- FrPu2Cl7 (space group No. 65): r2SCAN+U net magnetization 0.00 Bohr magnetons per atom
- ZrTa2Ge3 (space group P21/c): r2SCAN net magnetization 0.00 Bohr magnetons per atom
- Ti5Al2Sn (space group No. 139): PBEsol net magnetization 0.00 Bohr magnetons per atom
- SrMnAsF (space group P4/nmm): r2SCAN net magnetization 0.00 Bohr magnetons per atom